GaBNP (No. 156) was studied in PET-MAD-S 1.6 (machine-learned potential), where its volume of the conventional unit cell (4 atoms) equals 47.12 Å³.